{"formula": "monoclinic HfO2", "sg": "P2_1/c", "case": "(Nb(Hf) + Si(Hf)) complex", "xc": "DFT-r2SCAN", "remark": "some electrons of Si_Hf(-2) may be the host's own", "complex binding energy (Nb(Hf)^{-} + Si(Hf)^{2-} ⇌ (Nb(Hf)-Si(Hf))^{3-}, positive = bound) [eV]": -0.18}
{"formula": "quartz (SiO2)", "sg": "P3_221", "case": "(C(O) + C(O)) complex", "xc": "PBE0", "remark": "the host may rearrange around C_O–C_O(+2)", "complex binding energy (C(O)^{0} + C(O)^{2+} ⇌ (C(O)-C(O))^{2+}, positive = bound) [eV]": 4.91}
{"formula": "h-BN", "sg": "P6_3/mmc", "case": "(Mg(B) + Mg(B)) complex", "xc": "DFT-r2SCAN", "remark": "Mg_B–Mg_B can rearrange into a lower defect", "complex binding energy (Mg(B)^{0} + Mg(B)^{0} ⇌ (Mg(B)-Mg(B))^{0}, positive = bound) [eV]": 2.39, "complex binding energy (Mg(B)^{-} + Mg(B)^{-} ⇌ (Mg(B)-Mg(B))^{2-}, positive = bound) [eV]": 0.53}
{"formula": "monoclinic ZrO2", "sg": "P21/c", "case": "Mg on Zr's site next to Sc on Zr's site", "xc": "DFT-r2SCAN", "complex binding energy (Mg(Zr)^{0} + Sc(Zr)^{-} ⇌ (Mg(Zr)-Sc(Zr))^{-}, positive = bound) [eV]": 0.24, "complex binding energy (Mg(Zr)^{2-} + Sc(Zr)^{-} ⇌ (Mg(Zr)-Sc(Zr))^{3-}, positive = bound) [eV]": -0.30}